First-principles data

r²SCAN gives Sr2TaO4 (space group I4/mmm) a conventional cell volume (Z = 2) of 203.8 Å³ and a volume per atom of 14.56 Å³.
MACE-MPA-0 (machine-learned potential) predicts that BeTe (space group F-43m) has a conventional cell volume of 185.4 Å³, a number of formula units Z of 4 and a volume per atom of 23.18 Å³.
GGA-PBEsol predicts that Zr4AlCN4 (space group Imm2) has a conventional cell volume (Z = 2) of 229.6 Å³.
r²SCAN+rVV10 gives LiBaVO4 (space group I-4) a conventional cell volume (14 atoms) of 213.1 Å³.
vdW-DF-cx predicts that Rb2La2SSe3 (space group P3m1) has a volume of the conventional unit cell of 259.3 Å³ and a number of formula units Z of 1.
rMS-RPBEl predicts that SnS2 (tin(IV) sulfide) (space group Pbcn) has a unit cell volume of 275.9 Å³ and a number of atoms in the cell of 12.
r²SCAN+U predicts that CoSiF8 (space group P-43m) has a conventional cell volume of 159.4 Å³ and a number of atoms in the cell of 10.
r²SCAN+rVV10 gives KCuHfTe3 (space group Cmcm) a unit cell volume (24 atoms) of 685.7 Å³.
r²SCAN+rVV10 gives Cs7AsTe2 (space group P21/m) a volume of the conventional unit cell (20 atoms) of 1020 Å³ and a volume per atom of 51.00 Å³.
GGA-PBEsol gives MgCd2Cu2O5 (space group Cm) (remark: not the ground state) a unit-cell volume of 249.2 Å³ and a number of atoms in the cell of 20.
r²SCAN+D4 gives Pt2Te3 (space group Pmmn) a conventional cell volume of 287.3 Å³ and a number of formula units Z of 2.
GGA-PBEsol predicts that Li3Sr2Cl7 (space group C2/m) has a volume of the unit cell of 505.7 Å³ and a number of formula units Z of 2.
PET-OMat-S+D3(BJ) (machine-learned potential) gives cubic rubidium manganese trifluoride a unit-cell volume of 78.60 Å³ and a number of formula units Z of 1.
r²SCAN gives Rb3KPd2O4 (space group C2) a cell volume V (20 atoms) of 349.6 Å³.
r²SCAN predicts that ordered In0.2Ga0.8N (space group P1) has a cell volume (10 atoms) of 121.9 Å³.
r²SCAN predicts that Ba3PtPd8 (space group R-3m) has a unit cell volume (hexagonal axes, 36 atoms) of 732.8 Å³ and a volume per atom of 20.35 Å³.
HSE gives Sr2CdAs2 (space group Cmc21) a unit-cell volume (20 atoms) of 581.8 Å³ and a volume per atom of 29.09 Å³.
r²SCAN predicts that NdCuSi (space group P4/nmm) has a cell volume V (6 atoms) of 119.9 Å³ and a volume per atom of 19.99 Å³.
HSE12s gives SrAuH3 (space group R3m) a cell volume (hexagonal axes) of 218.5 Å³, a number of formula units Z of 3 and a volume per atom of 14.57 Å³.
r²SCAN predicts that InGa3Al8As12 (space group Cm) has a unit-cell volume (Z = 2) of 1116 Å³.
r²SCAN gives La2MgRhO6 (space group P-1) a cell volume (Z = 1) of 122.1 Å³ and a volume per atom of 12.21 Å³.
MACE-MPA-0 (machine-learned potential) predicts that Ag2CuIn (space group Pmm2) has a cell volume (Z = 1) of 70.84 Å³.
r²SCAN+rVV10 gives LuFeGe2 (space group Cmcm) a unit-cell volume (Z = 4) of 271.5 Å³.
r²SCAN+rVV10 predicts that YSI (space group Pmmn) has a unit cell volume (Z = 2) of 204.2 Å³.
HSE gives Sr3BP3 (space group P63/m) a unit cell volume of 380.8 Å³ and a number of atoms in the cell of 14.
GGA-PBEsol gives Li2MgTiSe4 (space group P2/m) a volume of the conventional unit cell (8 atoms) of 151.1 Å³.
r²SCANh predicts that ZnTiO3 (zinc metatitanate) (space group P21/c) has a cell volume of 200.4 Å³ and a number of atoms in the cell of 20.
GFN1-xTB (tight binding) gives rock-salt InN (space group Fm-3m) a cell volume of 114.6 Å³ and a number of atoms in the cell of 8.
PBE+D3(BJ) predicts that Nb2S3Se (space group Pm) has a cell volume V of 114.8 Å³ and a number of formula units Z of 1.
r²SCANh gives fergusonite lutetium niobate a conventional cell volume of 283.2 Å³ and a number of formula units Z of 4.
GGA-PBEsol gives Zn2SnSiO6 (space group R3) a unit cell volume (hexagonal axes, 30 atoms) of 305.6 Å³ and a volume per atom of 10.19 Å³.
r²SCAN predicts that YbP2N4 (space group Cc) has a volume of the conventional unit cell (28 atoms) of 322.8 Å³ and a volume per atom of 11.53 Å³.